Q: What does HSEsol give for Zn7Sn8BiAs16 (space group I-4)?
A: The cell volume V (64 atoms) is 1646 Å³.

Q: What does GGA-PBE give for C5GeSi6 (space group No. 8)?
A: The cell volume V is 287.6 Å³ and the number of formula units Z is 2.

Task: estimate the PET-OMAD-S (machine-learned potential) result for Au2Bi3In (space group No. 123).
Answer: cell volume V 148.3 Å³, number of formula units Z 1 and volume per atom 24.71 Å³

Q: What does r2SCAN meta-GGA give for AgCaIn4 (space group No. 63)?
A: The cell volume V (24 atoms) is 594.5 Å³.

Task: estimate the GGA-PBEsol result for TiRu2NiAl2 (space group P4mm).
Answer: cell volume V 78.88 Å³ and number of atoms in the cell 6

Task: estimate the r2SCAN meta-GGA result for Heusler Rh2SnZr.
Answer: cell volume V (16 atoms) 272.8 Å³ and volume per atom 17.05 Å³

Q: What does r2SCAN+U give for Au2CdO4 (space group No. 88)?
A: The cell volume V (Z = 4) is 356.2 Å³.

Q: What does GGA-PBEsol give for AuCe2CuO2S2 (space group No. 11)?
A: The cell volume V (16 atoms) is 256.9 Å³.

Task: estimate the HSE06 hybrid DFT result for GaY3 (space group No. 65).
Answer: cell volume V (Z = 2) 228.3 Å³

Q: What does r2SCAN meta-GGA give for Ra2CaRuO6 (space group Fm-3m)?
A: The cell volume V is 600.8 Å³, the number of atoms in the cell is 40 and the volume per atom is 15.02 Å³.

Q: What does vdW-DF-cx give for Al2GeMgN4 (space group No. 121)?
A: The cell volume V (16 atoms) is 181.6 Å³.

Q: What does GGA-PBEsol give for CrSi6Ti2 (space group No. 21)?
A: The cell volume V (Z = 2) is 235.1 Å³.

Q: What does r2SCAN meta-GGA give for AlNbO6Pb2 (space group No. 25)?
A: The cell volume V is 123.1 Å³ and the number of formula units Z is 1.

Q: What does r2SCAN+U give for Sr2YGaCr2O7 (space group Ima2)?
A: The cell volume V is 691.1 Å³ and the number of atoms in the cell is 52.

Task: estimate the GGA-PBEsol result for Fe3Sn (space group No. 223).
Answer: cell volume V (Z = 2) 107.1 Å³

Task: estimate the PET-OMat-S (machine-learned potential) result for AuMn4Tb (space group No. 216) (remark: not the ground state).
Answer: cell volume V 364.3 Å³, number of atoms in the cell 24 and volume per atom 15.18 Å³

Q: What does r2SCAN meta-GGA give for AgInSn (space group No. 160)?
A: The cell volume V (hexagonal axes, 9 atoms) is 211.7 Å³.

Q: What does DFT-LDA give for ZrNi4Ag (space group F-43m)?
A: The cell volume V is 296.4 Å³ and the number of atoms in the cell is 24.

Q: What does DFT-LDA give for CsCl-type AlRu?
A: The cell volume V is 25.83 Å³ and the number of formula units Z is 1.

Q: What does r2SCAN+rVV10 give for Mo2NaO4 (space group No. 11)?
A: The cell volume V is 331.8 Å³ and the number of atoms in the cell is 28.

Q: What does r2SCAN meta-GGA give for Mg5SiAs2 (space group R-3m)?
A: The cell volume V (hexagonal axes) is 509.8 Å³ and the number of formula units Z is 3.

Q: What does PBE+U+D3(BJ) give for Hf3O8Ti (space group No. 71)?
A: The cell volume V (24 atoms) is 291.7 Å³ and the volume per atom is 12.15 Å³.

Q: What does DFT-LDA give for CaNi4GeP2 (space group P4/mmm)?
A: The cell volume V is 105.4 Å³ and the number of formula units Z is 1.

Task: estimate the r2SCAN meta-GGA result for Al2As2O7Sr (space group No. 155).
Answer: cell volume V (hexagonal axes, Z = 3) 553.3 Å³